DFT results

compound  space group  case  method  result
HfIr2  P63/mmc  wavelength: 450, thickness: 10  PBE  least plasma energy over polarisations 2.76 eV; reflectance at 450 nm 62 %; plasmonic quality −ε1/ε2 at 450 nm 0.32; lightness L* 84; redness a* -2; yellowness b* 3
ScMgPt2  Fm-3m  wavelength: 633, thickness: 10  PBEsol  least plasma energy over polarisations 7.40 eV; ratio of the second-greatest to the greatest of the three principal plasma energies 1; reflectance at 633 nm 73 %; plasmonic quality −ε1/ε2 at 633 nm 1.67; lightness L* 78; redness a* 11